DFT results

Task: estimate the DFT (r2SCAN) result for CaY3Pt8 in P3m1 (remark: metallic, and in good metals electrons carry most of the heat).
Answer: K/μ 3.31, longitudinal speed of sound 4.13 km s⁻¹, transverse speed of sound 1.92 km s⁻¹, Debye velocity 2.16 km s⁻¹, ΘD 242 K and κ_min 0.63 W/mK

Q: What does DFT (r2SCAN) give for NdMnSi2 in Cmcm, No. 63 (remark: metallic, and in good metals electrons carry most of the heat)?
A: The K/μ is 1.24, the longitudinal speed of sound is 5.55 km s⁻¹, the transverse speed of sound is 3.46 km s⁻¹, the Debye velocity is 3.81 km s⁻¹, the ΘD is 429 K and the κ_min is 0.99 W/mK.